formula  space group  functional  remark  result
TiMgAs2O8  No. 35  r²SCAN  -  magnetic moment per formula unit 0.00 μB
GaY3O6  No. 148  r²SCAN  -  magnetic moment 0.00 μB/formula unit
V2TaCrC4  C2/m  revPBE  another spin order may be lower  magnetic moment per formula unit 1.24 μB
IrCa2H5  No. 129  r²SCAN  -  total spin moment 0.00 μB per formula unit
LaTlTe2  No. 123  r2SCAN+rVV10  -  net moment per formula unit 0.00 μB
NpFeSr2O6  No. 14  r2SCAN+U  -  total spin moment per formula unit 5.0 μB
ZnIr4B3  No. 47  r²SCAN  -  magnetic moment 0.00 μB/formula unit
Cs3Bi2Cl9  P-3m1  r2SCAN+rVV10  -  total magnetic moment 0.00 μB/formula unit